{"compound": "GaNbF3", "space_group": "Pm-3m", "method": "r2SCAN", "volume of the conventional unit cell [Å³]": 76.15, "number of atoms in the cell": 5}
{"compound": "NbCrPbSrO6", "space_group": "F-43m", "method": "MACE-MPA-0 (machine-learned potential)", "volume of the conventional unit cell (Z = 4) [Å³]": 523.3, "volume per atom [Å³]": 13.08}
{"compound": "NbZr4Te4", "space_group": "I4/m", "method": "r²SCAN+rVV10", "volume of the conventional unit cell (Z = 2) [Å³]": 440.8}
{"compound": "MgCa3Te4", "space_group": "Cmmm", "method": "HSEsol", "volume of the conventional unit cell (Z = 2) [Å³]": 480.0}
{"compound": "InCo2Sb", "space_group": "C2/m", "method": "PBEsol", "volume of the conventional unit cell (16 atoms) [Å³]": 255.1}
{"compound": "Sm2C3N6", "space_group": "C2/m", "method": "r2SCAN", "volume of the conventional unit cell (22 atoms) [Å³]": 298.8}
{"compound": "wurtzite-stannite HgCu2GeS4", "method": "r2SCAN", "volume of the conventional unit cell [Å³]": 318.4, "number of formula units Z": 2}
{"compound": "CSi11", "space_group": "P3m1", "method": "SevenNet-l3i5 (machine-learned potential)", "volume of the conventional unit cell (Z = 1) [Å³]": 225.8}
{"compound": "alpha-As2Te3", "space_group": "C2/m", "method": "LAK", "volume of the conventional unit cell (Z = 4) [Å³]": 676.6}
{"compound": "AlInSb2", "space_group": "P3m1", "method": "PBEsol", "volume of the conventional unit cell (4 atoms) [Å³]": 127.4, "volume per atom [Å³]": 31.85}
{"compound": "Ge2H4O2SSe", "space_group": "Pc", "method": "HSE06+D3", "volume of the conventional unit cell (Z = 2) [Å³]": 298.3}
{"compound": "Al4NiCoO8", "space_group": "F-43m", "method": "MACE-MPA-0 (machine-learned potential)", "remark": "not the ground state", "volume of the conventional unit cell (56 atoms) [Å³]": 548.8}
{"compound": "Co3Ag2Ni3", "space_group": "P3m1", "method": "HSE12s", "remark": "doubtful: the cell isn't fully relaxed", "volume of the conventional unit cell [Å³]": 115.6, "number of formula units Z": 1, "volume per atom [Å³]": 14.45}
{"compound": "Ir2InGa", "space_group": "P4/mmm", "method": "MACE-MPA-0 (machine-learned potential)", "volume of the conventional unit cell [Å³]": 62.54, "number of formula units Z": 1}
{"compound": "ReW3MoS9Te", "space_group": "Cm", "method": "r²SCAN+D3(BJ)", "volume of the conventional unit cell [Å³]": 566.7, "number of atoms in the cell": 30}
{"compound": "MgAs2P2", "space_group": "P2_1/c", "method": "HSE06", "volume of the conventional unit cell (Z = 2) [Å³]": 214.9, "volume per atom [Å³]": 21.49}